crystal	space group	system	method	result	measured
LiNO3	R-3c	-	DFT-r2SCAN	vibrational entropy (50 K) 3.5 J/(mol K); vibrational entropy (100 K) 19.0 J/(mol K); vibrational entropy (200 K) 53.5 J/(mol K); vibrational entropy (298 K) 82.0 J/(mol K); vibrational entropy (600 K) 145.5 J/(mol K); vibrational entropy (1000 K) 202.0 J/(mol K)	standard entropy 90 J/(mol K) (298 K)
HfU<sub>2</sub>Na<sub>2</sub>Te<sub>6</sub>	C2/m	-	r2SCAN+rVV10	energy above hull 35 meV/atom; cohesive energy 4.35 eV/atom; states at Fermi level 0.08 per eV per atom; unenhanced Sommerfeld coefficient 2.1 mJ/(mol K²); density 6.67 g/cm³; formation energy with spin-orbit coupling -1.053 eV/atom	-
Mn<sub>2</sub>HfAs<sub>2</sub>	I4/mmm	-	PBEsol+DMFT	electronic heat capacity coefficient γ 13.695 mJ/(mol K²)	-
CoNiZrHf	F-43m	using the HfZrRuCo cell parameters	PBEsol+DMFT	electronic heat capacity coefficient γ 13.400 mJ/(mol K²)	-
Pt<sub>12</sub>VTi<sub>3</sub>	P4/mmm	-	DFT-r2SCAN	energy above hull 0.0 meV/atom; cohesive energy 6.25 eV/atom; states at Fermi level 0.37 per eV per atom; unenhanced Sommerfeld coefficient 13.8 mJ/(mol K²); density 17.51 g/cm³; formation energy with spin-orbit coupling -0.802 eV/atom	-
Bi2CoHo6	P-62m, hexagonal	-	r2SCAN+rVV10	states at Fermi level 0.54 per eV per atom; unenhanced Sommerfeld coefficient 11.52 mJ/(mol K²); density 10.13 g/cm³; net moment without 4f moments 3.19 μB per formula unit; formation energy with spin-orbit coupling -0.546 eV/atom	-
K<sub>2</sub>ZrI<sub>6</sub>O<sub>18</sub>	R-3	-	DFT-r2SCAN	isochoric heat capacity (50 K) 143 J/(mol K); isochoric heat capacity (100 K) 286 J/(mol K); isochoric heat capacity (200 K) 443 J/(mol K); isochoric heat capacity (298 K) 526 J/(mol K); isochoric heat capacity (600 K) 624 J/(mol K); isochoric heat capacity (1000 K) 653 J/(mol K)	-
Ge2MgSm2	P4/mbm, tetragonal	-	DFT-r2SCAN	isochoric heat capacity (50 K) 42.0 J/(mol K); isochoric heat capacity (100 K) 87.5 J/(mol K); isochoric heat capacity (200 K) 113.0 J/(mol K); isochoric heat capacity (298 K) 119.5 J/(mol K); isochoric heat capacity (600 K) 123.5 J/(mol K); isochoric heat capacity (1000 K) 124.0 J/(mol K)	-
Pd2In	Pnma	-	DFT-r2SCAN	isochoric heat capacity (50 K) 31.2 J/(mol K); isochoric heat capacity (100 K) 57.0 J/(mol K); isochoric heat capacity (200 K) 69.6 J/(mol K); isochoric heat capacity (298 K) 72.3 J/(mol K); isochoric heat capacity (600 K) 74.1 J/(mol K); isochoric heat capacity (1000 K) 74.7 J/(mol K)	-
GaInZnO<sub>4</sub>	R3m	-	DFT-r2SCAN	isochoric heat capacity (50 K) 19.6 J/(mol K); isochoric heat capacity (100 K) 53.9 J/(mol K); isochoric heat capacity (200 K) 107.1 J/(mol K); isochoric heat capacity (298 K) 135.8 J/(mol K); isochoric heat capacity (600 K) 163.1 J/(mol K); isochoric heat capacity (1000 K) 170.1 J/(mol K)	-
RhCa<sub>2</sub>	I4/mmm	-	r2SCAN+rVV10	energy above hull 40 meV/atom; cohesive energy 3.70 eV/atom; states at Fermi level 0.49 per eV per atom; unenhanced Sommerfeld coefficient 3.45 mJ/(mol K²); density 3.83 g/cm³	-
Pd<sub>4</sub>LaSi<sub>2</sub>	P4<sub>2</sub>/mnm	-	DFT-r2SCAN	energy above hull 49 meV/atom; cohesive energy 5.06 eV/atom; states at Fermi level 0.50 per eV per atom; unenhanced Sommerfeld coefficient 8.26 mJ/(mol K²); density 8.65 g/cm³	-
Ga<sub>4</sub>NiV<sub>3</sub>	Pmn2<sub>1</sub>	-	DFT-r2SCAN	energy above hull 98 meV/atom; cohesive energy 3.99 eV/atom; states at Fermi level 0.38 per eV per atom; unenhanced Sommerfeld coefficient 7.28 mJ/(mol K²); density 7.34 g/cm³	-
Bi<sub>2</sub>Hf	Pnnm	-	r2SCAN+rVV10	energy above hull 13 meV/atom; cohesive energy 4.12 eV/atom; states at Fermi level 0.22 per eV per atom; unenhanced Sommerfeld coefficient 1.56 mJ/(mol K²); density 12.48 g/cm³; formation energy with spin-orbit coupling -0.175 eV/atom	-
body-centered orthorhombic BeH<sub>2</sub>	-	-	DFT-r2SCAN	isochoric heat capacity (50 K) 1.2 J/(mol K); isochoric heat capacity (100 K) 6.9 J/(mol K); isochoric heat capacity (200 K) 19.2 J/(mol K); isochoric heat capacity (298 K) 28.5 J/(mol K); isochoric heat capacity (600 K) 48.0 J/(mol K); isochoric heat capacity (1000 K) 61.2 J/(mol K)	-
V<sub>2</sub>NiS<sub>4</sub>	C2/m	-	PBEsol+DMFT	electronic heat capacity coefficient γ 17.892 mJ/(mol K²)	-
GaY<sub>4</sub>PSe<sub>2</sub>	P2/m	-	DFT-r2SCAN	energy above hull 43 meV/atom; cohesive energy 5.17 eV/atom; states at Fermi level 0.20 per eV per atom; unenhanced Sommerfeld coefficient 3.84 mJ/(mol K²); density 5.24 g/cm³	-
Mg2NiGaO6	R3	+1% biaxial strain in the (0001) plane, other dimensions held	PBEsol+DMFT	electronic heat capacity coefficient γ 8.20 mJ/(mol K²)	-
Sc<sub>4</sub>SrO<sub>6</sub>	Cmcm	-	DFT-r2SCAN	energy above hull 78 meV/atom; cohesive energy 6.61 eV/atom; states at Fermi level 0.33 per eV per atom; unenhanced Sommerfeld coefficient 8.5 mJ/(mol K²); density 4.55 g/cm³	-
Au4Sn	C2/m	-	DFT-r2SCAN	energy above hull 57 meV/atom; cohesive energy 3.39 eV/atom; states at Fermi level 0.28 per eV per atom; unenhanced Sommerfeld coefficient 3.30 mJ/(mol K²); density 16.11 g/cm³; formation energy with spin-orbit coupling 0.012 eV/atom	-
Ni<sub>5</sub>La<sub>2</sub>B<sub>4</sub>	C2/m	-	DFT-r2SCAN	energy above hull 3 meV/atom; cohesive energy 5.56 eV/atom; states at Fermi level 0.42 per eV per atom; unenhanced Sommerfeld coefficient 10.9 mJ/(mol K²); density 7.34 g/cm³	-
W<sub>17</sub>O<sub>47</sub>	P2/m	-	DFT-r2SCAN	energy above hull 0.0 meV/atom; cohesive energy 6.51 eV/atom; states at Fermi level 0.17 per eV per atom; unenhanced Sommerfeld coefficient 25.6 mJ/(mol K²); density 7.49 g/cm³; formation energy with spin-orbit coupling -2.293 eV/atom	-
VTi<sub>3</sub>S<sub>8</sub>	R-3m	-	r2SCAN+rVV10	energy above hull 36 meV/atom; cohesive energy 5.06 eV/atom; states at Fermi level 0.29 per eV per atom; unenhanced Sommerfeld coefficient 8.3 mJ/(mol K²); density 3.21 g/cm³	-
TiFe<sub>2</sub>O<sub>4</sub>	C2/c	-	r2SCAN+U	isochoric heat capacity (50 K) 18.9 J/(mol K); isochoric heat capacity (100 K) 53.9 J/(mol K); isochoric heat capacity (200 K) 109.2 J/(mol K); isochoric heat capacity (298 K) 137.2 J/(mol K); isochoric heat capacity (600 K) 163.8 J/(mol K); isochoric heat capacity (1000 K) 170.1 J/(mol K)	TiFe2O4 (titanomagnetite, Fd-3m): heat capacity 142.3 J/(mol K) (298 K)